Computed values

DFT (r2SCAN) gives Ag$_2$Au (Immm) an elastic tensor component C$_{11}$ of 175 GPa, an elastic tensor component C$_{12}$ of 106 GPa, an elastic tensor component C$_{13}$ of 80.0 GPa, an elastic tensor component C$_{22}$ of 143 GPa, an elastic tensor component C$_{23}$ of 106 GPa and an elastic tensor component C$_{33}$ of 171 GPa.
r2SCAN+rVV10 gives CsCrP$_2$Se$_6$S (C2) an avg. Bader charge (Cs) of 0.83 e, an avg. Bader charge (Cr) of 1.27 e, an avg. Bader charge (P) of 0.67 e, an avg. Bader charge (Se) of -0.47 e and an avg. Bader charge (S) of -0.60 e.
DFT (r2SCAN) predicts that Pd$_2$Au$_5$Ga (Pbam) has a σ$_{abs}$/V for a small spherical nanoparticle in water at λ = 400–700 nm of 22 μm²/μm³ and a σ$_{abs}$/V for a small spherical nanoparticle in water at λ = 700–1350 nm of 4.0 μm²/μm³.
r2SCAN+rVV10 predicts that Rb2MnSiS4 (Fddd) has a B$_0$ of 20 GPa.
DFT (r2SCAN) gives W$_2$Mn$_3$Fe (P6$_3$/mmc) an electric field gradient V$_{zz}$ at W of 7.47 ×10²¹ V/m², an EFG asymmetry parameter η at the W site of 0.75, an electric field gradient V$_{zz}$ at Mn of 1.52 ×10²¹ V/m², an EFG asymmetry parameter η at the Mn site of 0.64, a magnitude of the Mn quadrupole coupling constant of 12.1 MHz and a highest Mn NQR frequency of 3.41 MHz.
DFT (r2SCAN) gives Ag2PS3 (P212121) an avg. Bader charge (Ag) of 0.46 e, an avg. Bader charge (P) of 1.26 e and an avg. Bader charge (S) of -0.73 e.
hybrid DFT (HSE06) gives FeCoB (Ima2) (remark: doubtful) a highest zone-center phonon frequency of the computed cell of 577.0 cm^-1 and an energy of mixing ΔE$_{mix}$ (reference states: Fe$_2$B and Co$_2$B, both in space group I4/mcm) of -56.64 meV per atom.
r2SCAN+U gives MgMn$_2$SnO$_6$ (R3) (at 600 K) a κ$_L$ along a in a single 100 nm grain of 3.1 W/(m K), a lattice thermal conductivity along the b axis within a single 100 nm grain of 3.1 W/(m K) and a single-grain lattice thermal conductivity κ$_l$ (c axis, 100 nm grain) of 2.3 W/(m K).
PET-OMAD-S (machine-learned potential) predicts that ordered In$_{0.2}$Al$_{0.8}$P (R3m) has a lowest q = 0 optical phonon frequency ν$_{opt}$ (minus sign if imaginary) of 48.09 cm^-1.
DFT (r2SCAN) predicts that TiAsH (F$\bar{4}$3m) has a density of states N(E) averaged over approximately E$_F$ ± 0.2 eV of 0.704 states/eV per atom and a mean Fermi velocity ⟨v$_F$⟩ of 2.151 10⁵ m/s.
DFT (PBEsol) predicts that KBa$_6$In$_2$O$_6$ (I4/mmm) has a density of 5.73 g cm⁻³, a signed distance to the hull of all other phases (positive above) of 56 meV per atom and a total DOS at the Fermi energy of 0.13 per eV per atom.
DFT (r2SCAN) predicts that Sr6YAl(BO3)6 (R-3) has a first-neighbor distance r(B–O) of 1.37 Å, a first-neighbor distance r(Al–O) of 1.92 Å, a first-neighbor distance r(Y–O) of 2.26 Å and a first-neighbor distance r(Sr–O) of 2.52 Å.
Measurements on MgSnO3 (phase not stated) find a thermal conductivity of 0.0761 W/(cm K), or 7.61 W/(m K) (317.3 K, bulk density 5.18 g/cm3, water absorption 0.26%). DFT (PBEsol) predicts that ilmenite-type MgSnO3 (R-3) (temperature: 300, grain: 20) has a largest eigenvalue of the κ$_l$ tensor at 300 K (Peierls–Boltzmann equation, DFT-PBEsol) of 12.73 W/(m K), a PBEsol-BTE mean phonon thermal conductivity at 300 K neglecting phonon-isotope scattering of 12.70 W/(m K), a proportion of heat-carrying phonon scattering caused by 4-phonon interactions at 300 K (Peierls-Boltzmann equation, DFT-PBEsol) of 4.0 %, a MFP above which phonons contribute half of κ$_L$ at 300 K from the Boltzmann transport equation with PBEsol of 87.0 nm, a PBEsol lattice thermal conductivity κ$_a$ at T = 300 K from the Peierls–Boltzmann equation of 12.73 W/(m K) and a κ$_L$ along b at 300 K (BTE, PBEsol) of 12.73 W/(m K).
r2SCAN+U predicts that K$_2$Co(H$_2$P$_2$O$_7$)$_2$·2H$_2$O (P$\bar{1}$) has an O a-axis RMS displacement at 298 K of 0.134 Å, a root-mean-square displacement of oxygen atoms along b at 298 K of 0.143 Å and a root-mean-square displacement of oxygen along the c axis at 298 K of 0.127 Å.
DFT (r2SCAN) gives AcMgAgP$_2$ (P3m1) a computed E$_{gap}$ of 1.08 eV.
DFT (PBEsol) gives CaRhO6Br (P312) (remark: doubtful) a static dielectric constant ε$_0$ of 21.2.
r2SCAN+rVV10 predicts that CdSnAsP (I2$_1$2$_1$2$_1$) has a modulus of rigidity (G) of 28.1 GPa, an E of 73.3 GPa, a Poisson ratio of 0.30, a density of 5.27 g cm⁻³, a bulk modulus −V(∂P/∂V) of 62.3 GPa and a universal elastic anisotropy index of 0.77.
r2SCAN with HSE06 band edges predicts that Ni on Zn's site in KZn4P3 (R-3m) (site 6c at 0 0 0.2) has a transition level ε(0/1−) measured from the VBM of 0.07 eV, a transition level ε(0/1−) measured down from the CBM of 1.12 eV, a transition level ε(1−/2−) measured from the VBM of 0.83 eV and a transition level ε(1−/2−) measured down from the CBM of 0.37 eV.
r2SCAN+D3(BJ)-ATM gives Zn3PBrI2 (Pm) a computed maximum bandgap in the neighbourhood of the Fermi energy of 2.206 eV and a computed E$_{gap}$ (HOMO-LUMO) of 2.206 eV.
DFT (r2SCAN) gives NbVCP (P6$_3$mc) (remark: metallic, and in good metals electrons carry most of the heat) a B/G of 1.53, a longitudinal elastic wave velocity (v$_l$) of 8.33 km s⁻¹, a transverse sound velocity of 4.92 km s⁻¹, an average elastic wave velocity v$_m$ of 5.45 km s⁻¹, a T$_D$ of 702 K and a minimum phonon thermal conductivity of 1.9 W/(m K).
DFT (r2SCAN) gives FeNi4Pt4 (I4/mmm) a reflectivity at 450 nm of 66 %, a reflectivity at 550 nm of 69 %, a reflectivity at 633 nm of 71 % and a reflectivity at 650 nm of 71 %.
SevenNet-l3i5 (machine-learned potential) predicts that Na$_2$CdBr$_4$ (Cmmm) (-1.5% uniaxial strain along [001]) has an average volume per atom of 30.7 Å³ per atom.
r2SCAN+rVV10 gives Na$_2$PaPuSe$_4$ (P2/m) a protactinium 6d occupation number per atom of 2.4, a protactinium 5f occupation number per atom of 1.9, an E$_F$-referenced center of mass of the occupied Pa 5f partial DOS of -1.07 eV, a plutonium 6d occupation number per atom of 2.0, a plutonium 5f occupation number per atom of 5.5 and an E$_F$-referenced center of mass of the occupied Pu 5f partial DOS of -0.97 eV.
hybrid DFT (HSE06) predicts that BeCoSi2O6 (Ibam) has a computed smallest direct band-gap energy E$_g$,dir of 5.14 eV.
DFT (r2SCAN) predicts that LiGaS$_2$ (lithium gallium sulfide) (Pna2$_1$) (remark: signs depend on the cell's orientation) has a d$_{33}$ (SHG) of 9.48 pm/V, a d$_{31}$ (SHG) of -4.51 pm/V and a d$_{32}$ (SHG) of -3.84 pm/V.
r2SCAN+rVV10 shifted to the HSE06 gap predicts that PbGe2I6 (R-3m) has a computed offset of the absorption onset above the band gap of 0.29 eV, a threshold energy for direct absorption of 10 per micrometer of 3.13 eV, a linear absorption coefficient (direct transitions, 589 nm) of 0.00 per μm and an ideal solar cell efficiency for a 0.5 μm thick absorber with direct absorption only of 7.5 %.
r2SCAN+rVV10 with HSE06 band edges gives a cubic calcium telluride (100)/cubic ruthenium ditelluride (100) stack a valence band offset (film relative to the substrate) of 0.141 eV and a conduction band offset (film relative to the substrate) of 1.46 eV.
r2SCAN+rVV10 predicts that Sn$_3$Bi$_2$Sb$_6$ (R$\bar{3}$m) (remark: metallic, and in good metals electrons carry most of the heat) has a B/G of 1.55, a longitudinal elastic wave velocity (v$_l$) of 3.17 km s⁻¹, a transverse sound velocity of 1.86 km s⁻¹, an average elastic wave velocity v$_m$ of 2.07 km s⁻¹, a T$_D$ of 196 K and a minimum phonon thermal conductivity of 0.39 W/(m K).
r2SCAN+rVV10 predicts that CdI2-type magnesium iodide has a vibrational free energy F$_{vib}$ at T = 50 K of 20 meV per atom, a vibrational free energy F$_{vib}$ at T = 100 K of 13 meV per atom, a vibrational free energy F$_{vib}$ at T = 200 K of -15 meV per atom, a vibrational free energy F$_{vib}$ at T = 298 K of -55 meV per atom, a vibrational free energy F$_{vib}$ at T = 600 K of -221 meV per atom and a vibrational free energy F$_{vib}$ at T = 1000 K of -501 meV per atom.
r2SCAN+U predicts that LiFePuO$_6$ (P4$_2$nm) has an avg. Bader charge (Li) of 0.91 e, an avg. Bader charge (Fe) of 1.97 e, an avg. Bader charge (Pu) of 2.79 e and an avg. Bader charge (O) of -0.94 e.
r2SCAN+rVV10 predicts that PbBi$_4$Te$_7$ (P$\bar{3}$m1) (at 300 K) has an ω at 50% κ$_{ph}$ accumulation (100 nm grains) of 32 cm^-1 and an ω at 90% κ$_{ph}$ accumulation (100 nm grains) of 93 cm^-1.
DFT (r2SCAN) gives ordered Hf$_{0.5}$Ti$_{1.5}$Zn (P4/mmm) a ρ × λ (worst axis) of 41.5 ×10⁻¹⁶ Ω m² and a spin polarization of the current of -7 %.